Simulation summary

With r2SCAN meta-GGA, we obtain for YMg4Au [#189] a states at the Fermi level per eV per atom of its element (Y 4d) of 1.74 and a states at the Fermi level per eV per atom of its element (Au 5d) of 0.063.
With r2SCAN meta-GGA, we obtain for the (100) surface of BaBi2F8 [C2/m] (ending in 2 F over F) a surface energy of 0.43 J/m².
Calculations on a (100)-oriented SnGeSi2 surface [#122] with r2SCAN meta-GGA yield a surface energy of 1.06 J/m².
With r2SCAN meta-GGA, we obtain for YCo4Ge6 [#121] a states at the Fermi level per eV per atom of its element (Y 4d) of 0.28, a states at the Fermi level per eV per atom of its element (Co 3d) of 0.67, a states at the Fermi level per eV per atom of its element (Ge 4s) of 0.025 and a states at the Fermi level per eV per atom of its element (Ge 4p) of 0.20.
With HSE06 hybrid DFT, we obtain for a silicon atom occupying an indium lattice site complexed with a missing phosphorus atom in cubic InP [#216] (remark: at or just beyond a band edge in HSE06) a transition level above valence band (0/-1) of 1.42 eV and a transition level below conduction band (0/-1) of -0.07 eV.
Calculations on a (010)-oriented Tb3Ru2Ge3 surface [#63] (terminated by 2 Tb, with 2 Ge beneath) with r2SCAN meta-GGA yield an outer atoms move out from slab middle (Tb) of -0.20 Å.
Calculations on CaLa2CoO6 [#2] with r2SCAN+U yield an effective density of valence states at 300 K of 2.1e+20 per cm³, a distance to the next valence band of its spin of 0.00 eV and a distance to the valence top of the other spin of 0.05 eV.
With r2SCAN meta-GGA, we obtain for the 119Sn Mössbauer parameters of Fe2CoSn3 [#65] a mean isomer shift against CaSnO3 or SnO2 of 1.90 mm/s.
Calculations on Ca4Mg3FeSi8O24 [#1] with r2SCAN+U shifted to the HSE06 gap yield a refractive index at long wavelengths of 1.70, an electronic permittivity of 2.87, a refractive index at 589 nm of 1.71, a birefringence at long wavelengths of 0.031, a birefringence at 589 nm of 0.032 and a Abbe number of 64.
With r2SCAN+U, we obtain for double perovskite NaHoNiWO6 (for T = 600 K) a frequency below which heat is carried (50%) of 50 cm-1 and a frequency below which heat is carried (90%) of 163 cm-1.
Calculations on Yb2O2Se [#164] with r2SCAN meta-GGA yield an interband ε2 (0.5 eV) of 12, an interband ε2 (0.75 eV) of 3.1, an interband ε2 (1 eV) of 3.3, an interband ε2 (1.25 eV) of 2.3, an interband ε2 (1.5 eV) of 1.2 and an interband ε2 (2 eV) of 1.1.
With r2SCAN meta-GGA, we obtain for Sc3ZrNi4 [#166] an interband ε2 (0.5 eV) of 34, an interband ε2 (0.75 eV) of 17, an interband ε2 (1 eV) of 17, an interband ε2 (1.25 eV) of 13, an interband ε2 (1.5 eV) of 8.3 and an interband ε2 (2 eV) of 8.2.
With r2SCAN meta-GGA, we obtain for PmCuMgSe3 [P21/m] an energy of formation of -1.45 eV per atom.
Calculations on Na on CdTe(001) with r2SCAN meta-GGA yield an interface energy of -2.50 J/m².
Calculations on Ti8Zn2C3N3 [P-3m1] with r2SCAN meta-GGA yield an interband ε2 (0.5 eV) of 55, an interband ε2 (0.75 eV) of 48, an interband ε2 (1 eV) of 34, an interband ε2 (1.25 eV) of 30, an interband ε2 (1.5 eV) of 24 and an interband ε2 (2 eV) of 18.
With r2SCAN+U with independent particles and r2SCAN+U's gap, where absorption reaches 1 per μm, we obtain for MnTcO3 [#62] (remark: 0.50 eV above the gap) a photon energy at which absorption reaches 1 per μm of 1.38 eV.
With r2SCAN meta-GGA, we obtain for CsSr2IO6 [#146] an energy above hull of 69 meV/atom, a cohesive energy of 4.08 eV/atom, a density of 4.89 g/cm³ and a formation energy with spin-orbit coupling of -1.811 eV/atom.
Calculations on the (11-20) surface of Co2NiCu3 [P3m1] (7.4 Å film) with HSE06 hybrid DFT yield a net moment of 0.81 μB per atom.
Calculations on melt-quenched amorphous W52Ta26Si15P7 (at.%) with r2SCAN meta-GGA (remark: a learned potential made the glass) yield a Kubo-Greenwood resistivity at 300 K of 182 μΩ cm.
With HSE06 hybrid DFT, we obtain for CaScAl3O7 [P21/c] a computed band gap of 6.25 eV.
Calculations on Ba2Pd3In4Sn [#115] with r2SCAN meta-GGA yield a density of 7.54 g/cm³.
Calculations on ScMn2Zn4 [#139] with PBEsol+DMFT (remark: not the ground state) yield a largest lasting moment of a d shell in the paramagnet of 3.069 μB and a largest instantaneous moment of a d shell of 3.311 μB.
With r2SCAN meta-GGA, we obtain for a (211)-oriented double perovskite Cs2BiCuCl6 surface [#225] (remark: perhaps lowered by a distortion) a surface energy of 0.21 J/m².
With DFT (PBEsol), we obtain for IrCo8 [#139] (16 GPa) a net moment of 1.33 μB per atom.
With r2SCAN meta-GGA, we obtain for Sm2Ru2O7 [#227] a net moment without 4f moments of 0.00 μB per formula unit.
Calculations on LaPdAuSn2 [#119] with r2SCAN meta-GGA yield a states at Fermi level with spin-orbit coupling of 0.38 per eV per atom.
With r2SCAN+rVV10 shifted to the HSE06 gap, we obtain for Tl5BiSe4 [C2/m] a refractive index at long wavelengths of 3.74, an electronic permittivity of 14.0, a refractive index at 589 nm of 4.93, a birefringence at long wavelengths of 0.033, a birefringence at 589 nm of 0.363 and an onset of direct absorption at 1 per μm of 1.03 eV.
With r2SCAN meta-GGA, we obtain for Pr3Mn4Sn4 [Immm] an elastic constant (C11) of 133 GPa, an elastic constant (C12) of 50.6 GPa, an elastic constant (C13) of 37.1 GPa, an elastic constant (C22) of 109 GPa, an elastic constant (C23) of 31.9 GPa and an elastic constant (C33) of 142 GPa.
With r2SCAN+rVV10, we obtain for C19H16BrP [P21] an electron mass (along b) of 0.85 m_e, an electron mass (at 4° from the normal to the ab plane) of 3.8 m_e and an electron mass (at 4° from a) of 20 m_e.
Calculations on Sr2OsZnO6 [#12] with r2SCAN meta-GGA yield a density of states within about 0.2 eV of the Fermi level of 0.399 states/eV per atom, a spin polarisation near the Fermi level of 100 % and a largest spin moment on one atom of 1.416 μB.
Calculations on La3RhIrPdSn3 [#174] with r2SCAN meta-GGA yield a shear modulus of 41.3 GPa, a Young's modulus of 109 GPa, a Poisson ratio of 0.32, a density of 9.26 g/cm³, a hydrostatic bulk modulus of 98.2 GPa and a universal anisotropy index of 0.08.
Calculations on RbNi4As3 [#123] with r2SCAN meta-GGA yield a mean Bader basin volume (Rb) of 25.8 Å³, a mean Bader basin volume (Ni) of 12.7 Å³ and a mean Bader basin volume (As) of 22.7 Å³.